Computed values

* tetragonal MgCdS2 (001) (space group P-4m2), outermost layer half a layer of Cd, subsurface S and Cd, from the bulk band edges: HSE valence band maximum below the vacuum level 6.35 eV
* orthorhombic SbTeBr (101) (space group Pnma): r²SCAN+D4 valence band maximum below the vacuum level 5.71 eV
* cubic K4SrU3O12 (100) (space group Im-3m), outermost layer K4O2, subsurface O, from the bulk band edges: r²SCAN valence band maximum below the vacuum level 4.27 eV
* orthorhombic magnesium telluride (MgTe) (space group Pmmn), (010)-oriented surface, t_film = 21.0 Å: r²SCAN valence band maximum below the vacuum level 5.99 eV
* pyrochlore lutetium dititanate (110) (space group Fd-3m), outermost layer half a layer of LuTi, subsurface 2 O, from the bulk band edges: r²SCAN valence band maximum below the vacuum level 6.34 eV
* monoclinic CuNpS2 (102) (space group P2_1/c): r²SCAN valence band maximum below the vacuum level 3.88 eV
* Rb2In2As2O (space group C2/m), (010) surface, 8.6 Å film: r²SCAN valence band maximum below the vacuum level 4.05 eV
* monoclinic CdSnZnO3 (010) (space group P2_1/m), t_film = 4.4 Å: HSE valence band maximum below the vacuum level 6.05 eV